Calculated properties

La3PdGa5O14 (space group P321, no. 150), negative charge carriers (e⁻) by HSE06 with spin–orbit coupling (remark: The electrons are so heavy that they may hop rather than move in bands, which the calculation assumes) → thermopower S with 1e+18 carriers/cm³ at 600 K -789 uV/K, thermopower S with 1e+19 carriers/cm³ at 600 K -591 uV/K, thermopower S with 1e+20 carriers/cm³ at 600 K -392 uV/K, thermopower S with 1e+21 carriers/cm³ at 600 K -192 uV/K
YAgAu2Zn2 (space group P-3m1, no. 164) by DFT-r2SCAN → ħω_p (intraband, unscreened) 5.88 eV, smallest principal Drude plasma energy ħω_p 5.16 eV, lowest plasmon energy ħω_pl 11.63 eV, −Re(ε)/Im(ε) at a wavelength of 633 nm 0.53, percentage of solar radiation absorbed by an opaque slab 29 %, visible light transmittance of a 10 nm film 29 %